## erbium disilicide (ErSi2) (No. 191)
MACE-MPA-0 (a learned potential that was trained on PBE), at its own relaxed structure and not DFT's results
unit-cell volume: 56.40 Å³
number of atoms in the cell: 3

## BaAl2Ge2 (No. 69)
DFT-HSE06 results
remark: doubtful: it relaxed to a cell whose proportions differ from the given one's by over 8%
unit-cell volume: 475.1 Å³
number of atoms in the cell: 20

## Co3PdSi4 (R3)
PET-OMat-S (machine-learned potential) results
unit-cell volume (hexagonal axes): 280.6 Å³
number of atoms in the cell: 24

## CsScCl3 (No. 194)
PET-OMat-S (machine-learned potential) results
unit-cell volume (10 atoms): 309.0 Å³

## NdCu2Ge2 (No. 139)
DFT-r2SCAN results
unit-cell volume (Z = 2): 174.4 Å³

## Ba3Y2Ag2O5Te2 (Cmc21)
DFT-r2SCAN results
unit-cell volume (Z = 4): 1197 Å³

## ScIr2Ga4 (No. 166)
PET-MAD-S 1.6 (machine-learned potential) results
unit-cell volume (hexagonal axes, 21 atoms): 339.5 Å³
volume per atom: 16.17 Å³

## BaPd2 (No. 191)
DFT (LDA) results
unit-cell volume: 72.50 Å³
number of formula units Z: 1
volume per atom: 24.17 Å³

## Sr3Mn2FeO9 (No. 156)
DFT-PBEsol results
unit-cell volume (Z = 1): 164.2 Å³

## magnesium selenide (MgSe) (No. 136)
mBEEF results
unit-cell volume (8 atoms): 218.2 Å³

## dichromium boride (Cr2B) (No. 140)
DFT-PBEsol results
unit-cell volume (Z = 4): 109.4 Å³
volume per atom: 9.117 Å³

## Ag4Al (No. 87)
DFT-HSE06 results
unit-cell volume (Z = 2): 171.0 Å³

## lithium magnesium germanate (Li2MgGeO4) (No. 12)
rigid-ion Morse (force field) results
unit-cell volume: 142.3 Å³
number of formula units Z: 2

## BaAl2SiSe6 (P1)
DFT-r2SCAN results
unit-cell volume: 268.6 Å³
number of atoms in the cell: 10

## Zn6SeSTe4 (No. 5)
PET-MAD-S 1.6 (machine-learned potential) results
unit-cell volume: 621.3 Å³
number of formula units Z: 2

## PbSnTeS (No. 47)
SevenNet-0 (machine-learned potential) results
unit-cell volume: 242.8 Å³
number of atoms in the cell: 8

## monoclinic cobalt monogermanide (No. 12)
DFT-PBEsol results
unit-cell volume: 205.2 Å³
number of atoms in the cell: 16

## antifluorite rubidium selenide (No. 225)
DFT-r2SCAN results
unit-cell volume: 522.3 Å³
number of atoms in the cell: 12

## ordered Cd0.2Hg0.8S (No. 119)
MACE-MPA-0 (machine-learned potential) results
unit-cell volume: 539.5 Å³
number of atoms in the cell: 20

## InGaN2 (No. 122)
GFN1-xTB (tight binding) results
unit-cell volume: 237.1 Å³
number of formula units Z: 4

## 2H-CuGaO2 (P63/mmc)
r2SCAN+D3(BJ) results
unit-cell volume (8 atoms): 86.17 Å³

## antiperovskite Ca3GeN
MS2 results
unit-cell volume (Z = 1): 109.1 Å³

## Pb3Sn2CdS6 (No. 12)
DFT-HSE06 results
unit-cell volume: 601.1 Å³
number of formula units Z: 2

## PtNiGeSi (No. 6)
DFT-PBE results
unit-cell volume (Z = 2): 117.1 Å³